DFT results

| formula | symmetry | theory | remark | result |
|---|---|---|---|---|
| Cu-In compound Cu₂In | P4/nmm | MS1 | - | volume of the unit cell (6 atoms) 90.77 Å³ |
| Li2PtGe | F-43m | r2SCAN | - | cell volume (Z = 4) 215.8 Å³; volume per atom 13.49 Å³ |
| Mn-Ir compound MnIr₄ | I4/m | PBEsol | not the ground state | cell volume V 135.2 Å³; number of formula units Z 2 |
| chalcopyrite silver aluminum disulfide | - | PBE | - | cell volume 346.8 Å³; number of formula units Z 4 |